Simulation summary

1. tetragonal MgCdGe<sub>2</sub>P<sub>4</sub> in I-4: r2SCAN+rVV10 total magnetic moment 0.00 μB per formula unit
2. Li13Ni2N4 in P3m1: r2SCAN total magnetic moment 0.00 μB per formula unit
3. trigonal Nd<sub>2</sub>O<sub>2</sub>Se in P-3m1: r2SCAN (remark: other calculations of this phase find no net moment) total magnetic moment 6.00 μB per formula unit
4. orthorhombic BaYCrO<sub>4</sub> in Pnma: r2SCAN total magnetic moment 0.00 μB per formula unit
5. cubic ScTiZn<sub>2</sub> in Fm-3m: r2SCAN total magnetic moment 0.00 μB per formula unit
6. monoclinic Co<sub>2</sub>O<sub>3</sub> in C2/m: r2SCAN+U total magnetic moment 0.00 μB per formula unit
7. tetragonal FeRe<sub>2</sub>CSn in P4/mmm: revPBE (remark: not the ground state) total magnetic moment 1.53 μB per formula unit
8. Na3B7O12 in P-1: r2SCAN total magnetic moment 0.00 μB per formula unit
9. tetragonal ZrVN<sub>2</sub> in P4/mmm: r2SCAN (remark: another spin order may be lower) total magnetic moment 2.17 μB per formula unit
10. rock-salt CsH in Fm-3m: r2SCAN total magnetic moment 0.00 μB per formula unit
11. monoclinic Ca<sub>3</sub>LaTaV<sub>2</sub>WO<sub>12</sub> in P2<sub>1</sub>: r2SCAN+U total magnetic moment 0.00 μB per formula unit
12. hexagonal ErAgPb in P-62m: WC (remark: other calculations of this phase find no net moment) total magnetic moment 2.50 μB per formula unit
13. Cs2NiF5 in C2/m: PBE+U total magnetic moment 0.00 μB per formula unit
14. rhombohedral Co<sub>5</sub>Ga<sub>4</sub>Te<sub>2</sub> in R-3m: r2SCAN total magnetic moment 0.00 μB per formula unit
15. rhombohedral SiTe<sub>2</sub> in R3: r2SCAN+rVV10 total magnetic moment 0.00 μB per formula unit
16. tetragonal LiAlTiO<sub>4</sub> in P4<sub>1</sub>22: r2SCAN+rVV10 total magnetic moment 0.00 μB per formula unit